[r2SCAN meta-GGA] trigonal Mn2In2Ge [P-3m1]: largest atomic moment = 3.66 μB, magnetisation = 0.00 T, size of the spin polarisation at Fermi level = 0.00 %, lead of parallel spins over the best other order = -108 meV per magnetic atom